DFT results

compound & method & remark & result \\
\hline
Pnnm PtO2(110) on I41/amd ScVO4(110) & r2SCAN+rVV10 & - & ideal work of separation (W$_{sep}$) 1.37 J m-2; shortest film–substrate distance 2.00 Å; dipole-induced potential shift at the interface 0.567 eV \\
R-3m RbLuO2(0001) on R3m InSe(0001) & r2SCAN+rVV10 & - & ideal work of separation (W$_{sep}$) 0.30 J m-2; shortest film–substrate distance 3.58 Å; dipole-induced potential shift at the interface -2.72 eV \\
cubic VFeSb(100) grown on cubic PbS(100) & r2SCAN+rVV10 & - & ideal work of separation (W$_{sep}$) 1.85 J m-2; shortest film–substrate distance 2.32 Å; dipole-induced potential shift at the interface 0.366 eV \\
orthorhombic Zr$_3$AlN(001) grown on hexagonal CaP(10$\bar{1}$0) & r2SCAN+rVV10 & this method failed a lab check: work of separation & ideal work of separation (W$_{sep}$) 1.95 J m-2 \\